[r²SCAN] triclinic Ti4Pd20AgAu11In4 (P-1): formation energy = -0.44 eV per atom
[r2SCAN + SOC] AgBO2 (Cc): undoped Seebeck coefficient (best conducting, 900 K) = 422 μV/K, undoped Seebeck coefficient (second, 900 K) = -410 μV/K, undoped Seebeck coefficient (third, 900 K) = -1057 μV/K
[r²SCAN] orthorhombic Ni2CoTe2 (Ibam): colour CIELAB (L*) = 80, colour CIELAB (a*) = 2, colour CIELAB (b*) = 4, colour CIELAB (C*) = 4
[r²SCAN] molybdenite (molybdenum disulphide) (P6_3/mmc), nitrogen–niobium defect pair (NS–NbMo): transition level above valence band (0/-1) = 0.16 eV, transition level above valence band (-1/-2) = 0.59 eV
[r²SCAN] monoclinic Cu2Se3S (Pm): shear modulus = 28.4 GPa, Young's modulus = 75.6 GPa, Poisson ratio = 0.33, density = 5.84 g/cm³, hydrostatic bulk modulus = 74.0 GPa, universal anisotropy index = 0.78
[r²SCAN] rhombohedral Ca3BiO6 (R-3): volume = 15.2 Å³ per atom
[r²SCAN] La5Sn2Ge2 (Cmce): resistivity times mean free path along worst axis = 238 ×10⁻¹⁶ Ω m², spin polarisation of current = -10 %
[r2SCAN+U] monoclinic AlV3O6 (C2): electron mass (along b) = 4.7 m_e
[r²SCAN] Ta5GaB2 (I4/mcm): field gradient Vzz (Ga) = 1.81 ×10²¹ V/m², field gradient's asymmetry (Ga) = 0.00, quadrupole coupling size (Ga) = 7.49 MHz, highest NQR line (Ga) = 3.75 MHz, field gradient Vzz (B) = 0.72 ×10²¹ V/m², field gradient's asymmetry (B) = 0.13
[r2SCAN+U] monoclinic Sm2NiPtO6 (P2_1/c): density = 9.09 g/cm³, energy above competing phases = -15 meV/atom
[r²SCAN] Y2MgRu2 (P4/mbm): site moments (Ru) = 0.19 μB
[HSE06 + SOC] GaAs0.5625Sb0.4375/AlP on Al0.0625Ga0.9375As(001): electron barrier from the first layer into the second = -0.508 eV, hole barrier from the first layer into the second = 1.52 eV, theoretical first layer's gap = 0.868 eV, theoretical second layer's gap = 1.88 eV
[r2SCAN + SOC] CdZnO2 (P-4m2), electrons (remark: The undoped crystal's own electrons and holes change the coefficient by 10 μV/K or more up to 10¹⁸ per cm³ at 600 K and up to 10¹⁹ at 900 K, and the second set's often at heavier doping and lower temperature too. Those values hang on the gap, and on giving electrons and holes the same relaxation time. r2SCAN usually makes a gap too narrow. HSE06 gives these bands a gap of 1.44 eV): Seebeck coefficient at 300 K (doping 1e+18 per cm³) = -204 μV/K, Seebeck coefficient at 300 K (doping 1e+19 per cm³) = -73 μV/K, Seebeck coefficient at 300 K (doping 1e+20 per cm³) = -26 μV/K
[r2SCAN+U] tetragonal SrLaCrO4 (I4mm): energy above hull = 0.0 meV/atom, density = 6.11 g/cm³
[r2SCAN+rVV10 with HSE06 band edges] monoclinic potassium hexaiodotellurate (P2_1/c), hydrogen interstitial defect (H_i): unpaired electrons (charge +1) = 0.00, unpaired electrons (charge 0) = 1, unpaired electrons (charge -1) = 0.00
[r2SCAN+U+rVV10] Mn2Cl3F (C2/m): energy above hull = 40 meV/atom, density = 2.90 g/cm³